First-principles data

Crystal & Space group & Functional & Average electronic dielectric constant \\
\hline
Ag2CuAsS4 & I-4 & r²SCAN & 9.96 \\
PbBPO5 (lead borophosphate) & P3_121, #152 & r²SCAN & 3.44 \\